Simulation summary

Compound, Symmetry, System, Theory, Result, observed
gallium(I) iodide (GaI), No. 139, -, r2SCAN+rVV10, calculated least direct gap with spin-orbit coupling 1.68 eV, -
sodium bismuth uranium selenide Na₃Bi₂USe₆, No. 12, -, HSE06, calculated least direct gap 1.29 eV, -
SnSb4Se7, P21/m, -, r2SCAN+rVV10, field gradient Vzz (Sn) -8.60 ×10²¹ V/m²; field gradient's asymmetry (Sn) 0.10, -
silver ruthenium fluoride Ag₂RuF₆, No. 136, -, r2SCAN, energy above hull 0.0 meV/atom; cohesive energy 3.59 eV/atom; density 5.10 g/cm³, -
Na₄TeO₅, No. 2, -, r2SCAN, lattice thermal conductivity in its best direction at 300 K by the Boltzmann equation in r2SCAN 1.42 W/(m K), -
BiTiNbO6, P1, -, r2SCAN, r2SCAN gap without the coupling 2.87 eV, -
ordered Mg₀.₇₅Zn₀.₂₅Te, No. 215, -, r2SCAN, net moment 0.00 μB per atom, -
barium yttrium iridium oxide Ba₃YIrO₆, No. 167, -, r2SCAN, mean Bader basin volume (Ba) 22.9 Å³; mean Bader basin volume (Y) 13.1 Å³; mean Bader basin volume (Ir) 13.3 Å³; mean Bader basin volume (O) 13.8 Å³, -
RuGa2, Fddd, at 600 K, r2SCAN, frequency below which heat is carried in 100 nm grains (50%) 105 cm-1; frequency below which heat is carried in 100 nm grains (90%) 204 cm-1, -
Ra₃Si₆O₁₂N₂, No. 147, -, r2SCAN, volume 14.4 Å³ per atom, -
Y₄SnTeSe₂, No. 10, -, r2SCAN+rVV10, states at Fermi level with spin-orbit coupling 0.34 per eV per atom, -
cesium potassium titanium fluoride CsKTiF₆, No. 149, on the lattice of CsKZrF6, r2SCAN, lowest optical phonon at the zone centre (negative if imaginary) 28.54 cm⁻¹; mean electronic relative permittivity 1.893; long-wavelength refractive index (mean over directions) 1.376; birefringence (extraordinary less ordinary index) -0.022, -
C13H15O4P, P21, -, r2SCAN+rVV10, bulk modulus 15 GPa, -
C₁₈H₁₀Cl₂O₂S₂, No. 2, +0.75% uniaxial strain along [100], HSE06+D3, longest distance from O to its first shell of neighbours 1.224 Å; mean transverse strain -0.133 %, -
Ca₆Si₂O, No. 225, -, r2SCAN, electron density of states mass 0.39 m_e; effective density of conduction states at 300 K 6e+18 per cm³; distance to the next conduction band 0.00 eV; hole mass 2.1 m_e; hole density of states mass 8.7 m_e; effective density of valence states at 300 K 6.4e+20 per cm³, -
NbPt6Sn, P4/mmm, -, MACE-MPA-0 (machine-learned potential), shear modulus (Hill average) 60.44 GPa; Young's modulus (Hill average) 165.5 GPa; elastic constant C11 301.5 GPa; elastic constant C12 175.6 GPa; elastic constant C13 169.8 GPa; elastic constant C33 271.8 GPa, -
intermetallic Ag₃Au₃Zn₁₀, No. 189, -, r2SCAN, colour CIELAB (L*) 91; colour CIELAB (a*) 1; colour CIELAB (b*) 2; colour CIELAB (C*) 2, -
scandium palladium telluride Sc₆PdTe₂, No. 189, -, r2SCAN, unscreened plasma energy of free electrons 2.10 eV; least unscreened plasma energy over polarisations 1.22 eV; lowest plasmon 15.07 eV; plasmonic quality −ε1/ε2 at 633 nm 0.16; sunlight absorbed by an opaque piece 48 %; daylight through a 10 nm film 38 %, -
Mg3Zr, Pm-3m, -, r2SCAN, largest spin moment within a sphere 0.91 μB, -
copper(II) oxide (CuO), No. 131, -, a test of r2SCAN's magnetic order (no splitting calculated), mean altermagnetic splitting in HSE06 0.000 eV, -
strontium chromium rhenium oxide (Sr₂CrReO₆), No. 225, -, r2SCAN, Curie temperature 691 K; mean field temperature 821 K; Curie Weiss temperature 821 K; magnon bandwidth 231 meV, "Sr2CrReO6 (double perovskite): Curie temperature = 625 K (ferrimagnetic, approximate)"
gold(100) [Fm3̄m] deposited on molybdenum mononitride (101̄0) [P6₃mc], -, -, r2SCAN+rVV10, work of separation 2.40 J/m²; shortest distance across 2.17 Å, -
MgSb2O4, P42/mbc, -, r2SCAN, band edge's slope at 300 K (valence edge at a fixed lattice) 0.24 meV/K; band edge's zero point shift (valence edge at a fixed lattice) 164 meV; band edge's shift at 300 K (valence edge at a fixed lattice) 208 meV, -
Ge₂Sn₄SiC, No. 38, +0.8% uniaxial strain along [100], r2SCAN+D3(BJ)-ATM, "density of states within about 0.2 eV of the Fermi level 0.158 states/eV per atom; energy relative to the unstrained cell 0.370 meV/atom; uniaxial stress, positive in tension 0.642 GPa", -
Li2Sr2UTe5, C2/m, -, r2SCAN+rVV10 shifted to the HSE06 gap, refractive index at 589 nm (at 28° from c) 2.80; refractive index at 589 nm (along b) 3.08; refractive index at 589 nm (at 58° from a) 3.63, -
YScSeS, No. 160, -, r2SCAN, nearest neighbours (Sc–S) 2.61 Å; nearest neighbours (Y–S) 2.69 Å; nearest neighbours (Sc–Se) 2.85 Å, -
zirconia(101) [P4₂/nmc]/nickel bromide (0001) [R3̄m] junction, -, -, r2SCAN+rVV10 with HSE06 band edges, valence offset (film less substrate) -0.618 eV; conduction offset (film less substrate) 1.79 eV, -
Cd₂GeCl₆, No. 162, -, HSE06, calculated layer band gap 4.63 eV, -
zirconium nickel palladium arsenide Zr₃NiPd₃As₄, No. 6, -, r2SCAN, field gradient Vzz (Ni) -1.01 ×10²¹ V/m²; field gradient's asymmetry (Ni) 0.49; quadrupole coupling size (Ni) 3.94 MHz; highest NQR line (Ni) 2.05 MHz, -
lithium fluoride (100) [Fm3̄m] deposited on copper niobium sulfide (100) [P4̄3m], -, -, r2SCAN+rVV10, shortest distance across 1.92 Å, -
titanium silver boride TiAgB, No. 164, -, r2SCAN, absorption of a small sphere in water (400 to 700 nm) 20 μm²/μm³; absorption of a small sphere in water (700 to 1350 nm) 4.5 μm²/μm³, -
La5Mg4Ga, P4/mmm, -, r2SCAN, bulk modulus 37 GPa, -